Simulation summary

According to AM05, Pd2LiSn in Fm-3m, #225 has a density of states within about 0.2 eV of the Fermi energy of 0.396 states/eV per atom and a mean Fermi velocity ⟨vF⟩ of 8.740 10⁵ m/s. According to HSE06, a (010) film of SrYAuSe3 (about 8 Å thick (on the ordered crystal's own axes)) has a calculated bandgap of 2.71 eV. According to PBEsol, sodium metathioantimonite in C2/c, #15 has a min. optical phonon freq. at Γ (imag. as negative) of 61.32 cm-1, a Tr(κL)/3 at 300 K of 1.853 W/mK and a lattice thermal conductivity (κxx + κyy + κzz)/3 at 300 K with one isotope per element of 1.859 W/mK. At the MACE-MPA-0 (machine-learned potential) level, Rh6ZnGaSn4 in P6/mmm (on the lattice of Co6ZnGaSn4) (remark: without LO-TO splitting) shows a maximum zone-center phonon frequency (no LO-TO splitting) of 375 cm-1. At the r2SCAN+U level, FeGeSbO6 in P42nm, #102 shows a modulus of rigidity (G) of 118 GPa, a Young's modulus (Y) of 301 GPa, a lateral contraction ratio ν of 0.27, a density ρ of 6.10 g/cc, a modulus of hydrostatic compression of 219 GPa and a universal anisotropy of 1.2. At the r2SCAN+U and HSE06 level, Al4Cr2O9 in P-3c1, #165 shows a maximum polar LO phonon wavenumber of 848 cm-1. At the r2SCAN+rVV10 level, amorphous (SiO2)0.802(La2O3)0.198 (remark: a learned potential made the glass) shows a harmonic specific heat at 500 K of 0.618 J/g·K and a harmonic specific heat at 600 K of 0.651 J/g·K. According to PBEsol, SrCuO4 in P-1, #2 has an incompressibility of 69 GPa.